Calculated properties

At the DFT (PBEsol) level, Ga4Al2P5As (Pmm2) (-1% [010] uniaxial strain) shows a largest Ga–ligand distance in the first coordination shell of 2.417 Å and a mean transverse strain ε_trans of 0.240 %.